Simulation summary

r²SCAN predicts that Ga2 Sc3 Zn1 (P-3m1, #164) has a cell volume V (Z = 2) of 222.2 Å³.

GGA-PBEsol predicts that Al1 Ga2 N4 Sc1 (R3m, #160) has a cell volume V (hexagonal axes) of 230.3 Å³ and a number of formula units Z of 3.

GGA-PBEsol predicts that Al2 C1 Te1 (R3m, #160) has a cell volume V (hexagonal axes, 12 atoms) of 227.7 Å³.

r²SCAN gives Ba2 Mn1 O4 (Pnma, #62) a cell volume V (28 atoms) of 464.0 Å³.

r2SCAN+rVV10 gives Cd1 In5 La2 (I4/mmm, #139) a cell volume V of 421.6 Å³ and a number of formula units Z of 2.

GGA-PBEsol gives Cd4 S2 Se1 Te1 (P3m1, #156) a cell volume V of 445.8 Å³ and a number of formula units Z of 2.

HSEsol gives Ag16 Al7 Ga8 Pr1 Se32 (P1, #1) a cell volume V (Z = 1) of 1567 Å³.

r²SCAN predicts that Ni6 V1 Zn5 (Cmmm, #65) has a cell volume V of 279.1 Å³ and a number of atoms in the cell of 24.

rev-vdW-DF2 gives CaBiF6 (C2/m) a cell volume V of 260.1 Å³, a number of atoms in the cell of 16 and a volume per atom of 16.26 Å³.

r²SCAN predicts that LuNiAs (P63/mmc) has a cell volume V (6 atoms) of 103.0 Å³ and a volume per atom of 17.16 Å³.

r²SCAN predicts that Mg2Pd13 (P-1) has a cell volume V (15 atoms) of 225.9 Å³ and a volume per atom of 15.06 Å³.

vdW-DF2 predicts that romarchite (SnO) has a cell volume V of 86.44 Å³ and a number of formula units Z of 2.

GGA-PBE predicts that HoCo6Ga6 (Immm) has a cell volume V of 355.2 Å³ and a number of formula units Z of 2.

r²SCAN gives Au1 Zr1 (P4/nmm, #129) a cell volume V of 79.68 Å³, a number of formula units Z of 2 and a volume per atom of 19.92 Å³.

PET-OMAD-S (machine-learned potential) gives bcc W a cell volume V of 31.41 Å³, a number of atoms in the cell of 2 and a volume per atom of 15.71 Å³.

r²SCAN gives Ag1 Pd2 Si1 (Cmcm, #63) a cell volume V of 242.6 Å³, a number of formula units Z of 4 and a volume per atom of 15.16 Å³.

GGA-PBEsol predicts that Rh1 Sn1 Zn1 (F-43m, #216) has a cell volume V (12 atoms) of 221.4 Å³ and a volume per atom of 18.45 Å³.

r2SCAN+rVV10 gives Na3Bi2USe6 (C2/m) a cell volume V (24 atoms) of 638.6 Å³.

r²SCAN gives Fe1 V1 (Fd-3m, #227) a cell volume V (96 atoms) of 1237 Å³.

r²SCAN predicts that Bi1 Mn1 (P6_3/mmc, #194) has a cell volume V (4 atoms) of 97.40 Å³.

r2SCAN+rVV10 gives CaTe3O8 (C2/c) a cell volume V of 631.2 Å³ and a number of atoms in the cell of 48.

r²SCAN predicts that Al (R-3m, #166) has a cell volume V (hexagonal axes) of 144.1 Å³, a number of atoms in the cell of 9 and a volume per atom of 16.01 Å³.

r²SCAN gives Cu4 Dy2 Na2 S9 Sc2 (C2/m, #12) a cell volume V (Z = 2) of 735.7 Å³.

GGA-PBEsol predicts that Zr2PdN (R3m) has a cell volume V (hexagonal axes, Z = 3) of 183.2 Å³.

HSE gives Bi1 P2 Sb1 Sn2 Zn2 (P1, #1) a cell volume V of 218.2 Å³, a number of formula units Z of 1 and a volume per atom of 27.27 Å³.

r²SCAN gives Mg1 Pd2 Zr1 (Fm-3m, #225) a cell volume V of 277.0 Å³, a number of atoms in the cell of 16 and a volume per atom of 17.31 Å³.

GGA-PBE predicts that Al1 As2 Ga2 Sb1 (P3m1, #156) has a cell volume V of 154.4 Å³, a number of atoms in the cell of 6 and a volume per atom of 25.74 Å³.

r²SCAN gives Ag1 As2 Se6 Tl1 Zn2 (I222, #23) a cell volume V of 1251 Å³ and a number of formula units Z of 4.

GGA-PBEsol predicts that Ga2 Rh2 Y1 (P4/nmm, #129) has a cell volume V (Z = 2) of 174.4 Å³ and a volume per atom of 17.44 Å³.

GGA-PBE gives SnPb3 (Fm-3m) a cell volume V (Z = 4) of 499.6 Å³.

r²SCAN gives Fr2AmTe3O12 (R-3m) a cell volume V (hexagonal axes, Z = 3) of 884.5 Å³.

GGA-PBEsol predicts that Al1 S3 Ti1 (Pnma, #62) has a cell volume V of 332.7 Å³, a number of formula units Z of 4 and a volume per atom of 16.64 Å³.